optB88-vdW predicts that half-Heusler HfCoSb (F-43m) has an incompressibility of 143 GPa.
r2SCAN+rVV10 with HSE06 band edges predicts that F-43m YPtSb(100) on Fm-3m AgBr(100) has a valence band lineup (YPtSb measured from AgBr) of 1.78 eV and a conduction band lineup (YPtSb measured from AgBr) of 0.474 eV.
r²SCAN gives Hf$_{2}$Pt$_{2}$GaSb (I-42d) (remark: without LO-TO splitting) a maximum zone-center phonon frequency (no LO-TO splitting) of 201 1/cm.
r²SCAN gives SrAgCrSe$_{3}$ (P2$_{1}$/m) a Weiss constant θ of 239 K.
HSE gives TiAu2 (I4/mmm) (+2.4% uniaxial strain along [100]) an average DOS within approximately ±0.2 eV of the Fermi level of 0.312 states/eV per atom, a spin polarization ratio near the Fermi energy of 33.68 %, a highest spin magnetic moment among all atomic sites of 0.701 μ_B, an elastic strain energy of -1.653 meV atom⁻¹ and a uniaxial stress σ (positive in tension) of -0.700 GPa.
r2SCAN+U gives RbCaCeCl$_{6}$ (P-31c) a ΔH$_{f}$ of -2.61 eV atom⁻¹.
r2SCAN+rVV10 with HSE06 band edges gives Si on P's site in rock-salt LaP (Fm-3m) a number of unpaired electrons (q = 0) of 1.
optB88-vdW predicts that Ti$_{6}$AlPb (P-3m1) has a calculated band gap of 0.00 eV.
r²SCAN gives Ag$_{4}$Au$_{4}$In$_{3}$ (Immm) an optical dielectric constant (real part, 633 nm) of -20 and an optical dielectric constant (imaginary part, 633 nm) of 7.9.
r²SCAN predicts that lithium tetrahydroborate (Ama2) has an elastic constant C$_{11}$ of 42.4 GPa, an elastic constant C$_{12}$ of 7.2 GPa, an elastic constant C$_{13}$ of 6.8 GPa, an elastic constant C$_{22}$ of 27.6 GPa, an elastic constant C$_{23}$ of 20.6 GPa and an elastic constant C$_{33}$ of 23.9 GPa.
HSE predicts that Sc$_{4}$CTe$_{2}$Se (P2/m) has a calculated band gap of 0.00 eV.
r2SCAN+rVV10 gives LiBiSnTe3 (Imm2) a total magnetic moment per atom of 0.00 μB/atom.
r²SCAN gives Zr2AlN (P63/mmc) a calculated band gap of 0.00 eV.
r²SCAN predicts that Sr2LaNbN4 (Pmn21) has a mean Sr on-site force constant of 128 N/m, a mean La on-site force constant of 171 N/m, a mean Nb on-site force constant of 527 N/m and a mean N on-site force constant of 181 N/m.
HSE predicts that NbZr2C (Cmcm) has a softest optical mode frequency at q = 0 (negative if unstable) of 82.73 1/cm.
PBEsol, with HSE06's band energies predicts that MgCdZn2S4 (I-42m) has an acoustic-phonon resistivity share ρ$_{ac}$/ρ for electrons (nearest 5%) of 0.00 %, an electron transport lifetime τ$_{tr}$ of 42 fs, a mobility of electrons along the most favourable axis, calculated with full matrix elements of 330 cm²/Vs, an absolute value of the Seebeck coefficient S at n = 10¹⁸ cm⁻³ (n-type, same model) of 250 μV K⁻¹, a HSE06 electron DOS effective mass of 0.22 m0 and an ab-plane electron mobility μ$_{e}$ for tetragonal, trigonal or hexagonal symmetry of 330 cm²/Vs.